Simulation summary

formula & space group & theory & electron-phonon coupling constant λ & electrons' mean free path at 300 K [nm] \\
\hline
MnP-type nickel monosilicide & #62 & GGA-PBEsol & 0.204 & 15.58 \\